Computed values

Calculations on monoclinic Mg2Ge3 (#12) with r²SCAN yield a ΔHf of 0.1 eV per atom.
Calculations on monoclinic GaSeBr7 (#7) (+1% [100] uniaxial strain) with r2SCAN+D3(BJ) yield a maximum distance from Br to its first-shell neighbors of 2.353 Å.
With r2SCAN+rVV10, we obtain for monoclinic MgCdSe2 (#8) a ΔE_hull of 13 meV/atom, a cohesive energy Ec of 3.22 eV per atom and a density ρ of 4.50 g/cm3.
Calculations on orthorhombic iron oxychloride (#59) (calculated at 600 K) with r2SCAN+U+rVV10 yield a median phonon mean free path for heat conduction of 22 nm, a median heat-carrier speed of 3.2 km/s and a median lifetime of heat-carrying phonons of 5.8 ps.
Calculations on Br substituting for S in CsLiFeS2 (Cmme) (1 in 12) with PBEsol yield a ΔE_sub of 0.3 eV.
Calculations on monoclinic IrBr2Cl2 (#10) with r2SCAN+rVV10 yield an avg. Bader vol. (Ir) of 15.1 Å³, an avg. Bader vol. (Br) of 28.7 Å³ and an avg. Bader vol. (Cl) of 24.8 Å³.
Calculations on orthorhombic CuZnRhO4 (#74) (calculated at 300 K) with r²SCAN yield a lattice contribution to the thermal conductivity parallel to a of 21 W/m·K, a κL along b of 27 W/m·K and a phonon thermal conductivity parallel to c of 21 W/m·K.
Calculations on ZnIn2Ga3 (Cm) with r²SCAN yield an absorption cross section per particle volume (C_abs/V) for a small sphere immersed in water, 400 to 700 nm of 4.1 μm²/μm³ and an absorption cross section per particle volume (C_abs/V) for a small sphere immersed in water, 700 to 1350 nm of 1.3 μm²/μm³.
Calculations on orthorhombic SrNdAl3O7 (#35) with r²SCAN yield an electron effective mass along b of 0.48 m_0, a me*[100] of 0.49 m_0 and an electron effective mass along c of 0.53 m_0.
Calculations on a Li-for-Zn substitution in tetragonal Mg2CdZnO4 (#121) with DD-RSH-CAM (remark: further charges may be stable) yield a (0/-) CTL above the VBM of 2.20 eV and a (0/-) CTL below the CBM of 2.36 eV.
With r²SCAN, we obtain for monoclinic Na2ScCrS4 (#10) a hole mass along the a-axis of 0.80 m_0, a hole effective mass along the b axis of 1.1 m_0 and a hole effective mass perpendicular to the ab plane of 7.9 m_0.
With r2SCAN+U, we obtain for tetragonal LiSrWF8 (#82) a conduction-band effective mass of 5.70 m_0.
With r²SCAN, we obtain for a neutral N-site vacancy in orthorhombic Sr8Cu3In4N5 (#71) (lattice site 8l, (x, y, z) = (0, 0.15, 0.19), nitrogen-rich environment) a formation enthalpy of 2.4 eV.
With PBEsol, we obtain for cubic YScCuAg (#216) a room-temperature resistivity of 30 μΩ cm.
With HSE06 with spin–orbit coupling, we obtain for conduction-band electrons in orthorhombic perovskite barium hafnium sulfide a 300 K Seebeck coefficient when doped to 1e+18 carriers per cubic centimeter of -426 uV/K, a 300 K Seebeck coefficient when doped to 1e+19 carriers per cubic centimeter of -249 uV/K, a 300 K Seebeck coefficient when doped to 1e+20 carriers per cubic centimeter of -133 uV/K and a 300 K Seebeck coefficient when doped to 1e+21 carriers per cubic centimeter of -40 uV/K.
With r2SCAN+rVV10, we obtain for monoclinic RuIrBi6 (#12) a worst-axis resistivity scaling figure of merit ρ0 × λ of 28.8 ×10⁻¹⁶ Ω m².
With HSE06, we obtain for an Al-for-Zn substitution in spinel zinc indate a (+/0) CTL above the VBM of 2.92 eV and a (+/0) CTL below the CBM of 0.03 eV.
With HSE06, we obtain for hexagonal Sc4GeN2S (#187) a calculated energy gap of 0.0 eV.
Calculations on trigonal SrHfPtAu2 (#156) with r²SCAN yield a density ρ of 12.54 g/cm3, an energy relative to competing phases of 89 meV/atom, a cohesive energy Ec of 5.01 eV per atom and a total DOS at the Fermi energy of 0.44 per eV per atom.
Calculations on tetragonal Mg2Pd9Zn (#123) with r²SCAN yield a Fermi-level DOS projected onto Pd 4d orbitals (per eV per Pd atom) of 1.05 and a Fermi-level DOS projected onto Zn 3d orbitals (per eV per Zn atom) of 0.012.
Calculations on tetragonal Mg2PtGa8 (#123) with r²SCAN yield a 11 component of the elastic stiffness tensor in Voigt notation of 96.8 GPa, a 12 component of the elastic stiffness tensor in Voigt notation of 43.4 GPa, a 13 component of the elastic stiffness tensor in Voigt notation of 65.8 GPa, a 33 component of the elastic stiffness tensor in Voigt notation of 87.1 GPa, a 44 component of the elastic stiffness tensor in Voigt notation of 18.2 GPa and a 66 component of the elastic stiffness tensor in Voigt notation of 3.9 GPa.
Calculations on F-43m AlSb(110) on F-43m InAs(110), fit 2 with r2SCAN+rVV10 (remark: this method missed its lab check) yield a VBO (AlSb − InAs) of 0.26 eV and a CBO (AlSb − InAs) of 1.49 eV. As measured, the interface of AlSb with InAs has a valence band offset of 0.18 eV (in size, film, strained InAs grown on AlSb, X-ray photoemission spectroscopy) and a conduction band offset of 1.35 eV (AlSb's edge is the higher, 300 K).
With r²SCAN, we obtain for hexagonal CaAl9ZrO15(BO3) (#176) a low-frequency dielectric constant of 12.
Calculations on rhombohedral PdPbF6 (#166) with PET-MAD-S 1.6 (machine-learned potential) yield an elastic constant C44 of 27.25 GPa, an isotropic Poisson ratio (VRH) of 0.352, a polycrystalline longitudinal sound velocity of 3.779 km/s, a polycrystalline shear wave velocity of 1.804 km/s and a Debye temperature from elastic constants of 254.1 K.
With r2SCAN+D4, we obtain for monoclinic Hf2Se3S3 (#6) a compression modulus of 35 GPa.
With HSE06+BSE, we obtain for cubic tin tetrabromide (#215) a lowest direct exciton binding energy of 1.789 eV and a first bright exciton energy EX of 2.307 eV.
Calculations on Mn(SeO3)2 (P21/c) with r2SCAN+U yield an EFG tensor eigenvalue Vzz for Mn of 0.63 ×10²¹ V/m², an EFG asymmetry parameter η at the Mn site of 0.87, a magnitude of e²qQ/h at the Mn site of 5.00 MHz, a position of the highest-frequency peak in the manganese NQR spectrum of 1.35 MHz, an EFG tensor eigenvalue Vzz for Se of -34.2 ×10²¹ V/m² and an EFG asymmetry parameter η at the Se site of 0.09.
With PBEsol, we obtain for Li2MgHgN2 (R3m) (remark: without LO-TO splitting) a highest optical phonon frequency at Γ of 519 cm^-1.
With r²SCAN, we obtain for hexagonal Mg2RhSi (#194) a V/N of 17 A^3/atom.
Calculations on a Sb self-interstitial in hexagonal BaAgSb (#194) with HSE06 (remark: further charges may be stable) yield a (0/-) CTL above the VBM of 0.00 eV and a (0/-) CTL below the CBM of 0.51 eV.
Calculations on tetragonal Sr4WSnO8 (#123) with PBEsol yield a V/N of 14 A^3/atom.
With r²SCAN, we obtain for InGa7 (I4/mmm) a first-neighbor distance r(Ga–Ga) of 2.83 Å and an In–Ga nearest-neighbor distance of 2.83 Å.